{"compound": "Ba2 Bi2 S5", "space_group": "C2/m", "method": "HSE06 + SOC", "S (undoped, highest-σ direction, 900 K) [μV/K]": 84, "intrinsic S at T = 600 K along the principal axis with the second-largest σ [μV/K]": 338, "intrinsic S at T = 900 K along the principal axis with the second-largest σ [μV/K]": 335, "undoped Seebeck coefficient along the third-best conducting direction at 600 K [μV/K]": -903, "undoped Seebeck coefficient along the third-best conducting direction at 900 K [μV/K]": -616}
{"compound": "La3 N5 W1", "space_group": "I4/mcm", "method": "r2SCAN + SOC", "remark": "The undoped crystal's own electrons and holes change the coefficient by 10 μV/K or more up to 10¹⁸ per cm³ at 900 K, and the second set's often at heavier doping and lower temperature too. Those values hang on the gap, and on giving electrons and holes the same relaxation time. r2SCAN usually makes a gap too narrow. HSE06 gives these bands a gap of 1.57 eV", "Seebeck coefficient along a at zero doping and T = 600 K [μV/K]": 366, "Seebeck coefficient along a at zero doping and T = 900 K [μV/K]": 299, "undoped c-axis Seebeck coefficient at 600 K [μV/K]": -638, "undoped c-axis Seebeck coefficient at 900 K [μV/K]": -410}
{"compound": "Sr5Ge3", "space_group": "I4/mcm", "method": "HSE06 + SOC", "intrinsic thermopower at 300 K [μV/K]": 37, "intrinsic thermopower at 600 K [μV/K]": 11, "intrinsic thermopower at 900 K [μV/K]": -17}
{"compound": "Cu1 Na1 Se1", "space_group": "P4/nmm", "method": "r2SCAN + SOC", "remark": "The undoped crystal's own electrons and holes change the coefficient by 10 μV/K or more up to 10¹⁸ per cm³ at 600 K and up to 10¹⁹ at 900 K, and the second set's often at heavier doping and lower temperature too. Those values, of which some even have their sign reversed, hang on the gap, and on giving electrons and holes the same relaxation time. r2SCAN usually makes a gap too narrow. HSE06 gives these bands a gap of 1.16 eV", "Seebeck coefficient along a at zero doping and T = 300 K [μV/K]": -579, "Seebeck coefficient along a at zero doping and T = 600 K [μV/K]": -273, "Seebeck coefficient along a at zero doping and T = 900 K [μV/K]": -174, "undoped c-axis Seebeck coefficient at 300 K [μV/K]": -842, "undoped c-axis Seebeck coefficient at 600 K [μV/K]": -450, "undoped c-axis Seebeck coefficient at 900 K [μV/K]": -321}
{"compound": "Bi2 O1 Sr4", "space_group": "P21/m", "method": "r2SCAN + SOC", "remark": "The undoped crystal's own electrons and holes change the coefficient by 10 μV/K or more up to 10¹⁹ per cm³ at 600 K and up to 10²⁰ at 900 K, and the second set's often at heavier doping and lower temperature too. Those values, of which some even have their sign reversed, hang on the gap, and on giving electrons and holes the same relaxation time. r2SCAN usually makes a gap too narrow. HSE06 gives these bands a gap of 0.14 eV", "intrinsic thermopower at 300 K [μV/K]": -166, "intrinsic thermopower at 600 K [μV/K]": -118, "intrinsic thermopower at 900 K [μV/K]": -101}
{"compound": "P4 Si2 Sr3", "space_group": "C2/c", "method": "r2SCAN + SOC", "remark": "The undoped crystal's own electrons and holes change the coefficient by 10 μV/K or more up to 10¹⁸ per cm³ at 900 K, and the second set's often at heavier doping and lower temperature too. Those values hang on the gap, and on giving electrons and holes the same relaxation time. r2SCAN usually makes a gap too narrow. HSE06 gives these bands a gap of 1.56 eV", "intrinsic thermopower at 600 K [μV/K]": -646, "intrinsic thermopower at 900 K [μV/K]": -487}
{"compound": "S2 Sn1 Sr1", "space_group": "Cm", "method": "HSE06 + SOC", "S (undoped, highest-σ direction, 600 K) [μV/K]": -94, "S (undoped, highest-σ direction, 900 K) [μV/K]": -71, "intrinsic S at T = 600 K along the principal axis with the second-largest σ [μV/K]": -18, "intrinsic S at T = 900 K along the principal axis with the second-largest σ [μV/K]": -45, "undoped Seebeck coefficient along the third-best conducting direction at 600 K [μV/K]": 290, "undoped Seebeck coefficient along the third-best conducting direction at 900 K [μV/K]": 205}
{"compound": "Al2 Ca3 Ge2", "space_group": "Immm", "method": "r2SCAN + SOC", "remark": "The undoped crystal's own electrons and holes change the coefficient by 10 μV/K or more up to 10²¹ per cm³ at 300 K, up to 10²¹ at 600 K and up to 10²¹ at 900 K, and the second set's often at heavier doping and lower temperature too. Those values, of which some even have their sign reversed, hang on the overlap, and on giving electrons and holes the same relaxation time. r2SCAN can close a real gap. HSE06 gives these bands no gap", "Seebeck coefficient along a at zero doping and T = 300 K [μV/K]": -5, "Seebeck coefficient along a at zero doping and T = 600 K [μV/K]": -11, "Seebeck coefficient along a at zero doping and T = 900 K [μV/K]": -17, "intrinsic S_bb(300 K) [μV/K]": 4, "intrinsic S_bb(600 K) [μV/K]": 9, "intrinsic S_bb(900 K) [μV/K]": 12}
{"compound": "Nb2 Ru3 Sn2", "space_group": "R3m", "method": "HSE06 + SOC", "Seebeck coefficient along a at zero doping and T = 600 K [μV/K]": -209, "Seebeck coefficient along a at zero doping and T = 900 K [μV/K]": -108, "undoped c-axis Seebeck coefficient at 600 K [μV/K]": -331, "undoped c-axis Seebeck coefficient at 900 K [μV/K]": -245}